First-principles data

Pd3Hg (No. 139) by r²SCAN → number of electrons in occupied 4d states per Pd atom 9.5, normalized first moment of the occupied Pd 4d projected density of states about E_F -2.23 eV, number of electrons in occupied 5d states per Hg atom 9.9, normalized first moment of the occupied Hg 5d projected density of states about E_F -7.39 eV
Ba2Ag3Zn4Sn (No. 115) by r²SCAN → number of electrons in occupied 5s states per Sn atom 1.8, normalized first moment of the occupied Sn 5s projected density of states about E_F -7.26 eV, number of electrons in occupied 5p states per Sn atom 3.9, normalized first moment of the occupied Sn 5p projected density of states about E_F -2.46 eV
NaIrF6 (No. 12) by r²SCAN → number of electrons in occupied 5d states per Ir atom 6.0, occupied Ir 5d band center relative to the valence band maximum -4.83 eV, number of electrons in occupied 2p states per F atom 5.5, occupied F 2p band center relative to the valence band maximum -4.26 eV
La3Ir2Ga9 (No. 71) by r²SCAN → number of electrons in occupied 4s states per Ga atom 1.0, normalized first moment of the occupied Ga 4s projected density of states about E_F -6.82 eV, number of electrons in occupied 4p states per Ga atom 2.0, normalized first moment of the occupied Ga 4p projected density of states about E_F -3.33 eV